Crystal & Space group & Theory & Mean Li Bader volume [Å3] & Mean P Bader volume [Å3] & Mean O Bader volume [Å3] \\
\hline
Li3PO4 & Pnma & DFT (r2SCAN) & 3.0 & 2.8 & 16.6 \\